First-principles data

Q: What does r²SCAN give for tetragonal Pd₆SnSbTe (space group #107)?
A: The distance to the convex hull is 32 meV/atom, the E_coh per atom is 4.06 eV per atom, the electronic DOS g(EF) is 0.30 per eV per atom, the Sommerfeld parameter γ from the bare DOS at EF is 6.30 mJ/(mol K²), the theoretical density is 9.89 g cm⁻³ and the E_form (SOC) is -0.422 eV per atom.